Simulation summary

Q: What does GGA-PBEsol give for Tl3PO4 (space group P63)?
A: The unit cell volume (16 atoms) is 308.2 Å³.

Task: estimate the GGA-PBEsol result for ZrWN2O2 (space group Pc).
Answer: unit cell volume (Z = 2) 130.4 Å³

Task: estimate the HISS+SOC result for Sc2HfAlC (space group P4/mmm).
Answer: unit cell volume 88.74 Å³ and number of atoms in the cell 5

Q: What does DFT-LDA give for Ti3Te (space group Cmcm)?
A: The unit cell volume (16 atoms) is 281.0 Å³.

Task: estimate the PET-OMat-S (machine-learned potential) result for WFeB2 (space group Pnma).
Answer: unit cell volume 147.7 Å³ and number of formula units Z 4

Task: estimate the r2SCAN+U result for Ca9FeO10 (space group R-3m).
Answer: unit cell volume (hexagonal axes) 801.0 Å³ and number of atoms in the cell 60

Task: estimate the GGA-PBE result for MnFe10Cu4Ge5 (space group R-3m).
Answer: unit cell volume (hexagonal axes, 60 atoms) 717.6 Å³

Task: estimate the r2SCAN meta-GGA result for Ti3Mn2Ru (space group P4/mmm).
Answer: unit cell volume (6 atoms) 84.18 Å³

Q: What does GGA-PBE give for MgAl2 (space group Cmmm)?
A: The unit cell volume is 219.6 Å³ and the number of atoms in the cell is 12.

Task: estimate the r2SCAN+SOC result for CaScCu2Pb2 (space group P-3m1).
Answer: unit cell volume (Z = 1) 132.0 Å³ and volume per atom 21.99 Å³

Q: What does r2SCAN meta-GGA give for LiCoTiSe3 (space group P21/m)?
A: The unit cell volume is 250.1 Å³ and the number of formula units Z is 2.

Q: What does HSE06 hybrid DFT give for Ga3Al2As4Sb (space group C2)?
A: The unit cell volume (20 atoms) is 480.6 Å³ and the volume per atom is 24.03 Å³.